Calculations on half-Heusler PdTiGe (ε_biax = +1.5% in the (110) plane) with PET-OMat-S (machine-learned potential) yield a lowest optical phonon at the zone centre (negative if imaginary) of 192.5 cm⁻¹.
With r²SCAN+rVV10, we obtain for the (310) surface of HgZn3Se4 (P-43m) (remark: perhaps lowered by a distortion) a surface energy of 0.6 J/m².
Calculations on NpIn2LiCl6 (C2/m) with r²SCAN+rVV10 yield an electron density of states mass of 1.7 m_e, an effective density of conduction states at 300 K of 5.4e+19 per cm³, a distance to the next conduction band of its spin of 0.02 eV, a distance to the conduction bottom of the other spin of 0.05 eV, a hole mass of 43 m_e and a hole density of states mass of 12 m_e.
With PBEsol, we obtain for Cd2Zn5S7 (R3m) an energy of formation of -0.7 eV per atom.
Calculations on Sn4NiBa3 (Pmmn) with r2SCAN yield a resistivity times mean free path along worst axis of 45.3 ×10⁻¹⁶ Ω m².
Calculations on Zn4Pt5Nb (P4/mmm) with r2SCAN yield a reflectance (450 nm) of 54 %, a reflectance (550 nm) of 60 %, a reflectance (633 nm) of 65 % and a reflectance (650 nm) of 65 %.
Calculations on RhPdO2 (R-3m) with r2SCAN (remark: may be too low, without LO-TO splitting) yield a highest phonon frequency of 677 cm-1.
Calculations on Hf2NbC3 (P-3m1) with r2SCAN yield a quadrupole coupling size (Nb) of 22.6 MHz and a highest NQR line (Nb) of 3.77 MHz.